First-principles data

Compound & System & Functional & Remark & Result \\
\hline
amorphous Si4O5N2 & B on Si's site, mean over sites, Fermi level at the valence band's top, against α-rhombohedral B and Si & r²SCAN & the same calculation in HSE06 failed its lab check in oxides; a learned potential made the glass & formation energy (charge 0) 2.24 eV; formation energy (charge -1) 3.22 eV \\
amorphous Al2O3 & H on O's site, mean over sites, Fermi level at the valence band's top, against H2 molecules and O2 molecules & r²SCAN & the same calculation in HSE06 failed its lab check; a learned potential made the glass & formation energy (charge +1) 2.62 eV; formation energy (charge 0) 6.97 eV; formation energy (charge -1) 10.59 eV \\
amorphous Hf$_2$Si$_2$N$_2$O$_5$ & F incorporated on the O site, site-averaged, electron reservoir at the VBM and atomic reservoirs of F$_2$ and O$_2$ molecules & HSE06 & this method failed its lab check in oxides; a learned potential made the glass & formation energy (charge +1) -2.20 eV; formation energy (charge -1) 4.88 eV \\
amorphous Al$_2$SiO$_5$ & Ag at an interstitial site, site-averaged, E$_F$ at VBM, μ_Ag from fcc Ag & r²SCAN & the same calculation in HSE06 failed its lab check; a learned potential made the glass & formation energy (charge +2) -0.55 eV; formation energy (charge +1) -0.98 eV; formation energy (charge 0) 2.64 eV; formation energy (charge -1) 5.96 eV \\
rock-salt potassium chloride & neutral Cl vacancy, neutral charge state, unpaired electrons: 1 & r²SCAN & this method missed its lab check & formation energy (against half a free Cl2 molecule) 4.89 eV \\
amorphous TeO$_2$ & H incorporated on the O site, site-averaged, electron reservoir at the VBM and atomic reservoirs of H$_2$ and O$_2$ molecules & HSE06 & this method failed its lab check; a learned potential made the glass & formation energy (charge +1) 0.08 eV; formation energy (charge 0) 2.94 eV; formation energy (charge -1) 4.74 eV \\
amorphous Al$_3$NO$_3$ & F at an interstitial site, mean of the individual site values, E$_F$ at the valence band top, Δμ = 0 relative to the F$_2$ molecule & r²SCAN & the same calculation in HSE06 failed its lab check in oxides; a learned potential made the glass & formation energy (charge 0) -2.30 eV; formation energy (charge -1) -1.49 eV \\
amorphous Sc$_2$O$_3$ & H at an interstitial site, mean of the individual site values, E$_F$ at the valence band top, Δμ = 0 relative to the H$_2$ molecule & HSE06 & this method failed its lab check; a learned potential made the glass & formation energy (charge +1) -3.27 eV; formation energy (charge 0) 1.74 eV; formation energy (charge -1) 4.25 eV \\
amorphous ZnSnO$_3$ & Cu at an interstitial site, site-averaged, E$_F$ at VBM, μ_Cu from fcc Cu & r²SCAN & the same calculation in HSE06 failed its lab check; a learned potential made the glass & formation energy (charge +3) -1.70 eV; formation energy (charge +2) -1.77 eV; formation energy (charge +1) -0.61 eV \\